Simulation summary

Within r2SCAN meta-GGA, Ca2Pt2Al3Sn (Cm) is found to have a real permittivity ε′ at 633 nm of 1.4 and an imaginary relative permittivity (2nk) at 633 nm of 14.
ErZrSb (I4/mmm) was studied in r2SCAN meta-GGA, where its real permittivity ε′ at 633 nm equals 3.7 and its imaginary relative permittivity (2nk) at 633 nm equals 13.
Within r2SCAN meta-GGA, Mg₂Cu₃P (P6₃/mmc) is found to have a real permittivity ε′ at 633 nm of 5.4 and an imaginary relative permittivity (2nk) at 633 nm of 20.
LaScPd₂Sn₂ (P3̄m1) was studied in r2SCAN meta-GGA, where its real permittivity ε′ at 633 nm equals 5.4 and its imaginary relative permittivity (2nk) at 633 nm equals 12.
Within r2SCAN meta-GGA, Y₃Mg₄Ni₄ (Immm) is found to have a real permittivity ε′ at 633 nm of -9.0 and an imaginary relative permittivity (2nk) at 633 nm of 17.
Within r2SCAN meta-GGA, SrPdCuSb₂ (I4̄m2) is found to have a real permittivity ε′ at 633 nm of -0.62 and an imaginary relative permittivity (2nk) at 633 nm of 13.
Zr₆CuO (P1̄) was studied in r2SCAN meta-GGA, where its real permittivity ε′ at 633 nm equals 0.64 and its imaginary relative permittivity (2nk) at 633 nm equals 23.
Within r2SCAN meta-GGA, Ca₂Ir₃AuGa₄ (P4̄m2) is found to have a real permittivity ε′ at 633 nm of -8.4 and an imaginary relative permittivity (2nk) at 633 nm of 21.
Cu₇Au₃Ga₄ (C2/m) was studied in r2SCAN meta-GGA, where its real permittivity ε′ at 633 nm equals -10 and its imaginary relative permittivity (2nk) at 633 nm equals 15.
Mn₂Co₂NiPtAl₂ (P4̄m2) was studied in r2SCAN meta-GGA, where its real permittivity ε′ at 633 nm equals 12 and its imaginary relative permittivity (2nk) at 633 nm equals 17.
La₂Pd₂Al (P4/mbm) was studied in r2SCAN meta-GGA, where its real permittivity ε′ at 633 nm equals -4.2 and its imaginary relative permittivity (2nk) at 633 nm equals 18.
Within r2SCAN meta-GGA, TlMo6S8 (R-3) is found to have a real permittivity ε′ at 633 nm of 17 and an imaginary relative permittivity (2nk) at 633 nm of 8.5.
Ba₂CaAg₂ (P4/mbm) was studied in r2SCAN meta-GGA, where its real permittivity ε′ at 633 nm equals -7.5 and its imaginary relative permittivity (2nk) at 633 nm equals 7.6.
Within r2SCAN meta-GGA, Pd₅CuZn₂ (Pbam) is found to have a real permittivity ε′ at 633 nm of -6.6 and an imaginary relative permittivity (2nk) at 633 nm of 18.
HoRuSi (Pnma) was studied in r2SCAN meta-GGA, where its real permittivity ε′ at 633 nm equals 4.3 and its imaginary relative permittivity (2nk) at 633 nm equals 19.
YTaPt6 (P4/mmm) was studied in r2SCAN meta-GGA, where its real permittivity ε′ at 633 nm equals 23 and its imaginary relative permittivity (2nk) at 633 nm equals 29.
Within r2SCAN meta-GGA, La₂Rh₄PdSn₃ (P4̄m2) is found to have a real permittivity ε′ at 633 nm of -2.4 and an imaginary relative permittivity (2nk) at 633 nm of 18.
CaRhBi₂ (P4/nmm) was studied in r2SCAN+rVV10, where its real permittivity ε′ at 633 nm equals -9.9 and its imaginary relative permittivity (2nk) at 633 nm equals 16.
Within r2SCAN meta-GGA, Y₅Sn₂Si₂ (Cmce) is found to have a real permittivity ε′ at 633 nm of 2.6 and an imaginary relative permittivity (2nk) at 633 nm of 14.
Within r2SCAN meta-GGA, CuSe (P6₃mc) is found to have a real permittivity ε′ at 633 nm of -6.0 and an imaginary relative permittivity (2nk) at 633 nm of 1.5.
Within r2SCAN meta-GGA, YPd₅Ga₂ (Immm) is found to have a real permittivity ε′ at 633 nm of -5.5 and an imaginary relative permittivity (2nk) at 633 nm of 23.
MgZn₂Ga₇ (Cmmm) was studied in r2SCAN meta-GGA, where its real permittivity ε′ at 633 nm equals -38 and its imaginary relative permittivity (2nk) at 633 nm equals 44.
hexagonal close-packed Ni was studied in r2SCAN meta-GGA, where its real permittivity ε′ at 633 nm equals -17 and its imaginary relative permittivity (2nk) at 633 nm equals 21.
ScZr₂NiCu₂Al₃ (Amm2) was studied in r2SCAN meta-GGA, where its real permittivity ε′ at 633 nm equals 0.71 and its imaginary relative permittivity (2nk) at 633 nm equals 20.
Within r2SCAN+rVV10, Pd3IrSe8 (R-3m) is found to have a real permittivity ε′ at 633 nm of 3.1 and an imaginary relative permittivity (2nk) at 633 nm of 19.
Within r2SCAN meta-GGA, YAl3 (P63/mmc) is found to have a real permittivity ε′ at 633 nm of 0.39 and an imaginary relative permittivity (2nk) at 633 nm of 31.
Within r2SCAN meta-GGA, PdCuIn₄ (P4/mmm) is found to have a real permittivity ε′ at 633 nm of -10 and an imaginary relative permittivity (2nk) at 633 nm of 20.
Within r2SCAN+rVV10, Hg5Te4Se (R3m) is found to have a real permittivity ε′ at 633 nm of 12 and an imaginary relative permittivity (2nk) at 633 nm of 12.
Within r2SCAN meta-GGA, Hf₂Rh₂Sn (P4/mbm) is found to have a real permittivity ε′ at 633 nm of 4.0 and an imaginary relative permittivity (2nk) at 633 nm of 16.
Within r2SCAN meta-GGA, CaYZnIn (F4̄3m) is found to have a real permittivity ε′ at 633 nm of 5.1 and an imaginary relative permittivity (2nk) at 633 nm of 21.
Within r2SCAN meta-GGA, Zr₄IrAl (I422) is found to have a real permittivity ε′ at 633 nm of -4.8 and an imaginary relative permittivity (2nk) at 633 nm of 18.
Within r2SCAN meta-GGA, V₆MoFe (Cmmm) is found to have a real permittivity ε′ at 633 nm of -4.2 and an imaginary relative permittivity (2nk) at 633 nm of 28.